DFT results

SmNiGe in Pnma / r²SCAN / reflectance (450 nm): 42 % / reflectance (550 nm): 42 % / reflectance (633 nm): 43 % / reflectance (650 nm): 44 %
ordered TiFeIrIn₀.₅Ga₀.₅ in P4̄m2 / r²SCAN / reflectance (450 nm): 51 % / reflectance (550 nm): 46 % / reflectance (633 nm): 49 % / reflectance (650 nm): 49 %
GaLa₄SeS₂ in P2/m / r2SCAN+rVV10 / reflectance (450 nm): 26 % / reflectance (550 nm): 30 % / reflectance (633 nm): 41 % / reflectance (650 nm): 44 %
Ca₂Sr in I4/mmm / r²SCAN / reflectance (450 nm): 67 % / reflectance (550 nm): 77 % / reflectance (633 nm): 78 % / reflectance (650 nm): 78 %
Ag₂Pd₃Y₂ in C2/m / r²SCAN / reflectance (450 nm): 43 % / reflectance (550 nm): 51 % / reflectance (633 nm): 55 % / reflectance (650 nm): 55 %
B2 neptunium monotelluride / r2SCAN+rVV10 / reflectance (450 nm): 35 % / reflectance (550 nm): 33 % / reflectance (633 nm): 31 % / reflectance (650 nm): 31 %
NbPt12Ga3 in P4/mmm / r²SCAN / reflectance (450 nm): 62 % / reflectance (550 nm): 63 % / reflectance (633 nm): 60 % / reflectance (650 nm): 60 %
Pd₃Se₈ in R3̄ / r²SCAN / reflectance (450 nm): 37 % / reflectance (550 nm): 40 % / reflectance (633 nm): 43 % / reflectance (650 nm): 43 %
AgPtCa₆Sr₂ in Fm3̄m / r²SCAN / reflectance (450 nm): 57 % / reflectance (550 nm): 64 % / reflectance (633 nm): 64 % / reflectance (650 nm): 64 %
In₅Ir₂Hf₄ in P2/m / r²SCAN / reflectance (450 nm): 51 % / reflectance (550 nm): 54 % / reflectance (633 nm): 55 % / reflectance (650 nm): 56 %
SrSbS₃ in Pnma / r²SCAN / reflectance (450 nm): 26 % / reflectance (550 nm): 26 % / reflectance (633 nm): 32 % / reflectance (650 nm): 32 %
PdRh₂Si in P4/mmm / r²SCAN / reflectance (450 nm): 56 % / reflectance (550 nm): 60 % / reflectance (633 nm): 64 % / reflectance (650 nm): 65 %